First-principles data

r2SCAN+U and HSE06 predicts that tetragonal MgFe3Cr8O16 in P-4m2 has a frequency of the strongest IR mode of 465 cm⁻¹, an intensity of the strongest infrared line of 5692 km/mol, a total intensity of the IR-active modes of 21256 km/mol and a highest longitudinal-optic (LO) polar mode frequency of 718 cm⁻¹.
r2SCAN+D3(BJ) gives a two-dimensional structure of orthorhombic MoSSe in Pnnm (1 ML) a cleavage energy of 0.45 J m⁻².
r²SCAN gives hexagonal Sc8FeGa3 in P63mc a bulk modulus K of 70 GPa.
r2SCAN+rVV10 gives hcp Lu(0001) with a cubic TaC(100) overlayer an interface separation energy of 3.22 J m⁻², a shortest film–substrate distance of 2.38 angstrom and a work function of TaC minus that of Lu of 0.0558 eV.
r2SCAN+U predicts that orthorhombic GdTiO3 has an elastic compliance constant s11 at T = 0 K of 6.55 1/TPa, an elastic compliance constant s22 at T = 0 K of 5.57 1/TPa, an elastic compliance constant s33 at T = 0 K of 5.34 1/TPa, an elastic compliance constant s12 at T = 0 K of -2.59 1/TPa, an elastic compliance constant s13 at T = 0 K of -2.59 1/TPa and an elastic compliance constant s23 at T = 0 K of -0.80 1/TPa.
PBEsol predicts that rhombohedral Co3Ge2S2 in R-3m ([0001]–[1-100] shear strain: +4.5%) has a net magnetic moment μ of 0.06 μ_B/atom.
HSE06 gives hexagonal Hf4B2GeZn in P-6m2 a mean atomic volume of 17.5 Å3/atom.
r2SCAN with HSE06 band edges gives Eu on Ca's site in SrCaSi in Pnma (in the growth that favours it most) a midgap formation energy of -0.04 eV.
r²SCAN predicts that Ag2O3 in Fdd2 (-1% biaxial strain in the (100) plane) has a frequency of the lowest Γ-point optical mode (negative values denote imaginary frequencies) of 108.0 cm⁻¹.
r2SCAN with HSE06 band edges predicts that Sr_i in beta-SrCN2 in R-3m (at the chemical potential limit most favorable to the defect) (remark: further charges may be stable) has a midgap formation energy of 1.15 eV.
r2SCAN with HSE06 band edges gives Cu_i in monoclinic HfO2 (remark: further charges may be stable) a no-phonon line energy for electron trapping by the defect in charge state +2 of 3.40 eV, a lattice reorganization energy λ (e⁻ capture, initial q = +2) of 1.27 eV, an emission peak energy for radiative electron capture in charge state +2 of 2.13 eV and an emission linewidth at 300 K for electron capture by the +2 charge state of 0.70 eV.
r²SCAN predicts that monoclinic Zn2Ge2As3P in C2 (T/K = 300) has a phonon frequency below which 50% of the heat is carried for a grain size of 100 nm of 69 cm⁻¹ and a phonon frequency below which 90% of the heat is carried for a grain size of 100 nm of 146 cm⁻¹.
r²SCAN gives hexagonal Ca6AlN5 in P63/mcm a ratio of bulk to shear moduli (K/G) of 2.28, a longitudinal sound velocity vL of 6.81 km s⁻¹, a vt of 3.59 km s⁻¹, a Debye-averaged speed of sound of 4.01 km s⁻¹, a Debye temp. of 462 K and a minimum lattice thermal conductivity of 1.2 W/m·K.
AM05 gives rhombohedral Ta2MoN3 in R32 an electronic DOS in a window of about ±0.2 eV centered on the Fermi energy of 0.391 states/eV per atom.
r2SCAN+D3(BJ) gives monoclinic C10H4Bi2S2 in P21/c a ρ_calc of 3.946 g/cc, a mean nearest-neighbor separation of 1.384 angstrom, an a-axis lattice constant of 3.523 angstrom, a unit-cell parameter b of 8.962 angstrom, a c-axis lattice parameter of 16.29 angstrom and a conventional unit cell angle β of 97.08 degrees.
r²SCAN predicts that tetragonal Nb10Mo2Sb4H in P-4m2 has a mean atomic volume of 17.1 Å3/atom.